Computed values

r2SCAN run on AuCu₃La₂ [Fmmm] (remark: metallic, and in good metals electrons carry most of the heat) finished: ratio of bulk modulus to shear modulus = 4.22, longitudinal sound velocity = 3.45 km/s, transverse sound velocity = 1.47 km/s, average speed of sound = 1.66 km/s, Debye temperature = 177 K, lower limit of lattice thermal conductivity = 0.46 W/(m K)
r2SCAN run on AgPt₂Te₃ [P-3m1] (remark: metallic, and in good metals electrons carry most of the heat) finished: ratio of bulk modulus to shear modulus = 2.62, longitudinal sound velocity = 2.81 km/s, transverse sound velocity = 1.41 km/s, average speed of sound = 1.59 km/s, Debye temperature = 162 K, lower limit of lattice thermal conductivity = 0.37 W/(m K)
r2SCAN run on Zn3Ga2Se6 [R3] finished: ratio of bulk modulus to shear modulus = 1.76, longitudinal sound velocity = 3.99 km/s, transverse sound velocity = 2.27 km/s, average speed of sound = 2.52 km/s, Debye temperature = 260 K, lower limit of lattice thermal conductivity = 0.57 W/(m K)
r2SCAN run on Pd3Al7 [Im-3m] (remark: metallic, and in good metals electrons carry most of the heat) finished: ratio of bulk modulus to shear modulus = 2.04, longitudinal sound velocity = 6.21 km/s, transverse sound velocity = 3.38 km/s, average speed of sound = 3.77 km/s, Debye temperature = 440 K, lower limit of lattice thermal conductivity = 1.1 W/(m K)
r2SCAN run on Ba₃Eu₃NaO₂₀Si₆ [Ama2] finished: ratio of bulk modulus to shear modulus = 2.06, longitudinal sound velocity = 5.69 km/s, transverse sound velocity = 3.09 km/s, average speed of sound = 3.44 km/s, Debye temperature = 416 K, lower limit of lattice thermal conductivity = 1.1 W/(m K)
r2SCAN+rVV10 run on AgBaInTe₃ [P2₁/m] finished: ratio of bulk modulus to shear modulus = 3.68, longitudinal sound velocity = 2.75 km/s, transverse sound velocity = 1.23 km/s, average speed of sound = 1.39 km/s, Debye temperature = 126 K, lower limit of lattice thermal conductivity = 0.27 W/(m K)
r2SCAN run on AlCaLa₁₄ [P4/mmm] (remark: metallic, and in good metals electrons carry most of the heat) finished: ratio of bulk modulus to shear modulus = 1.48, longitudinal sound velocity = 2.76 km/s, transverse sound velocity = 1.65 km/s, average speed of sound = 1.82 km/s, Debye temperature = 164 K, lower limit of lattice thermal conductivity = 0.31 W/(m K)
r2SCAN run on RuY₃ [Cmcm] (remark: metallic, and in good metals electrons carry most of the heat) finished: ratio of bulk modulus to shear modulus = 2.22, longitudinal sound velocity = 3.90 km/s, transverse sound velocity = 2.07 km/s, average speed of sound = 2.31 km/s, Debye temperature = 230 K, lower limit of lattice thermal conductivity = 0.50 W/(m K)
r2SCAN+rVV10 run on CdS [P6₃mc] finished: ratio of bulk modulus to shear modulus = 3.93, longitudinal sound velocity = 4.20 km/s, transverse sound velocity = 1.83 km/s, average speed of sound = 2.07 km/s, Debye temperature = 210 K, lower limit of lattice thermal conductivity = 0.51 W/(m K) [experimental value: CdS (hexagonal, point group 6mm, P63mc): longitudinal speed of sound 4500 m/s, or 4.5 km/s (single crystal, extensional mode), transverse speed of sound 1800 m/s (single crystal, shear mode); CdS (wurtzite, P63mc): Debye temperature 215 K (calorimetric, low-temperature limit)]
r2SCAN+U run on Ni₂O₅Sr₃ [Immm] finished: ratio of bulk modulus to shear modulus = 1.61, longitudinal sound velocity = 6.30 km/s, transverse sound velocity = 3.68 km/s, average speed of sound = 4.08 km/s, Debye temperature = 509 K, lower limit of lattice thermal conductivity = 1.3 W/(m K)
r2SCAN run on CrW₈ [I4/mmm] (remark: metallic, and in good metals electrons carry most of the heat) finished: ratio of bulk modulus to shear modulus = 2.00, longitudinal sound velocity = 5.35 km/s, transverse sound velocity = 2.93 km/s, average speed of sound = 3.27 km/s, Debye temperature = 390 K, lower limit of lattice thermal conductivity = 1.0 W/(m K)
r2SCAN+rVV10 run on TaSeS [R3m] (remark: metallic, and in good metals electrons carry most of the heat) finished: ratio of bulk modulus to shear modulus = 1.58, longitudinal sound velocity = 3.48 km/s, transverse sound velocity = 2.04 km/s, average speed of sound = 2.26 km/s, Debye temperature = 245 K, lower limit of lattice thermal conductivity = 0.55 W/(m K)
r2SCAN run on AgCrHfS₄ [Imma] finished: ratio of bulk modulus to shear modulus = 2.92, longitudinal sound velocity = 4.68 km/s, transverse sound velocity = 2.27 km/s, average speed of sound = 2.55 km/s, Debye temperature = 278 K, lower limit of lattice thermal conductivity = 0.69 W/(m K)
r2SCAN+rVV10 run on C₁₆H₂₈N₆O₁₈P₄Zn₂ [P-1] finished: ratio of bulk modulus to shear modulus = 2.37, longitudinal sound velocity = 4.78 km/s, transverse sound velocity = 2.48 km/s, average speed of sound = 2.78 km/s, Debye temperature = 395 K, lower limit of lattice thermal conductivity = 1.2 W/(m K)
r2SCAN run on AlNNiO [P4/nmm] finished: ratio of bulk modulus to shear modulus = 2.88, longitudinal sound velocity = 7.65 km/s, transverse sound velocity = 3.73 km/s, average speed of sound = 4.19 km/s, Debye temperature = 576 K, lower limit of lattice thermal conductivity = 1.8 W/(m K)
r2SCAN run on Cs₂H₄Mg [Pnma] finished: ratio of bulk modulus to shear modulus = 1.52, longitudinal sound velocity = 2.82 km/s, transverse sound velocity = 1.67 km/s, average speed of sound = 1.85 km/s, Debye temperature = 193 K, lower limit of lattice thermal conductivity = 0.42 W/(m K)
r2SCAN run on Fe₈La₃Mg [R3m] (remark: metallic, and in good metals electrons carry most of the heat) finished: ratio of bulk modulus to shear modulus = 2.16, longitudinal sound velocity = 4.30 km/s, transverse sound velocity = 2.30 km/s, average speed of sound = 2.57 km/s, Debye temperature = 297 K, lower limit of lattice thermal conductivity = 0.75 W/(m K)
r2SCAN+U run on FeO₆Sr₂Te [P-1] finished: ratio of bulk modulus to shear modulus = 3.22, longitudinal sound velocity = 5.70 km/s, transverse sound velocity = 2.67 km/s, average speed of sound = 3.00 km/s, Debye temperature = 382 K, lower limit of lattice thermal conductivity = 1.1 W/(m K)
r2SCAN run on BaI₅NbO₁₆ [Cc] finished: ratio of bulk modulus to shear modulus = 1.84, longitudinal sound velocity = 3.30 km/s, transverse sound velocity = 1.85 km/s, average speed of sound = 2.06 km/s, Debye temperature = 245 K, lower limit of lattice thermal conductivity = 0.62 W/(m K)
r2SCAN run on Al₄CN₃Ti₈ [P-3m1] (remark: metallic, and in good metals electrons carry most of the heat) finished: ratio of bulk modulus to shear modulus = 1.27, longitudinal sound velocity = 8.83 km/s, transverse sound velocity = 5.47 km/s, average speed of sound = 6.03 km/s, Debye temperature = 759 K, lower limit of lattice thermal conductivity = 2.0 W/(m K)
r2SCAN run on Al₃Sb₃Sc₁₀ [P-62m] (remark: metallic, and in good metals electrons carry most of the heat) finished: ratio of bulk modulus to shear modulus = 1.37, longitudinal sound velocity = 6.03 km/s, transverse sound velocity = 3.67 km/s, average speed of sound = 4.05 km/s, Debye temperature = 428 K, lower limit of lattice thermal conductivity = 0.94 W/(m K)
r2SCAN run on AsGePd₂ [Pmc2₁] (remark: metallic, and in good metals electrons carry most of the heat) finished: ratio of bulk modulus to shear modulus = 3.31, longitudinal sound velocity = 4.41 km/s, transverse sound velocity = 2.05 km/s, average speed of sound = 2.30 km/s, Debye temperature = 268 K, lower limit of lattice thermal conductivity = 0.72 W/(m K)
r2SCAN run on Fe₂Ge₂Sm [I4/mmm] (remark: metallic, and in good metals electrons carry most of the heat) finished: ratio of bulk modulus to shear modulus = 1.93, longitudinal sound velocity = 4.88 km/s, transverse sound velocity = 2.70 km/s, average speed of sound = 3.01 km/s, Debye temperature = 347 K, lower limit of lattice thermal conductivity = 0.86 W/(m K)
r2SCAN run on PdPt₂Zr [P4/mmm] (remark: metallic, and in good metals electrons carry most of the heat) finished: ratio of bulk modulus to shear modulus = 2.15, longitudinal sound velocity = 4.89 km/s, transverse sound velocity = 2.62 km/s, average speed of sound = 2.93 km/s, Debye temperature = 345 K, lower limit of lattice thermal conductivity = 0.88 W/(m K)